First-principles data

## chalcopyrite BeSnAs2 (#122)
self-consistent phonons (a learned potential corrected by r2SCAN, on DFT's structure as the potential relaxed it when warm) results
temperature above which the structure is dynamically stable by SCPH with a machine-learning potential corrected to r2SCAN: 0.0 K
degree of anharmonicity σ at 600 K from SCPH with a machine-learned potential corrected to r2SCAN, neglecting zero-point vibrations: 0.25
static frequency of the softest cell-doubling mode at 600 K (SCPH, r2SCAN-corrected potential): 59 cm⁻¹
static frequency of the lowest Γ-point optical phonon at 600 K from SCPH with an r2SCAN-corrected potential: 81 cm⁻¹
static frequency of the softest zone-centre optic mode, when that mode is polar, from SCPH at 600 K using an r²SCAN-corrected interatomic potential: 81 cm⁻¹
static ω_min in the supercell (SCPH, r2SCAN-corrected ML potential, T = 600 K): 42 cm⁻¹